First-principles data

At the r2SCAN meta-GGA level, RuCeSi (P4/nmm, no. 129) shows a bulk modulus of 80 GPa.

At the rVV10 level, Ga2CrTe4 (P-3m1, no. 164) shows a bulk modulus of 34 GPa.

At the SevenNet-0 (machine-learned potential) level, TaTi2ZrN4 (P2/m, no. 10) shows a bulk modulus of 273 GPa.

According to r2SCAN+U, CoSr2TeO6 (R-3, no. 148) has a bulk modulus of 140 GPa.